HSE06+SOC gives hole-type charge carriers in BeSnAsP in Cc, No. 9 a largest ratio of power factor to scattering time at 300 K with a thermopower of at least 100 μV/K in magnitude of 5.4 ×10¹⁰ W/(m K² s), a largest ratio of power factor to scattering time at 600 K with a thermopower of at least 100 μV/K in magnitude of 24 ×10¹⁰ W/(m K² s) and a largest ratio of power factor to scattering time at 900 K with a thermopower of at least 100 μV/K in magnitude of 53 ×10¹⁰ W/(m K² s). PBEsol+DMFT gives Co3Ru2Cu2 in C2/m a largest long-lived d-shell local moment in the paramagnetic state of 0.604 Bohr magnetons, a largest instantaneous d-shell moment m_inst of 1.576 Bohr magnetons and a mass enhancement factor of 1.776. DFT-r2SCAN gives YV2Pd9 in P4/mmm a first-neighbor distance r(V–Pd) of 2.70 angstrom, a minimum Pd–Pd interatomic distance of 2.73 angstrom and a first-neighbor distance r(Y–Pd) of 2.79 angstrom. DFT-r2SCAN gives Hf2N2Se in P6_3/mmc, No. 194 a ratio of bulk to shear moduli (K/G) of 2.17, a speed of longitudinal sound waves of 5.14 km s⁻¹, a v_t of 2.75 km s⁻¹, an average sound velocity of 3.07 km s⁻¹, a Debye temperature θ_D of 371 K and a κ_L,min of 0.98 W/(m·K).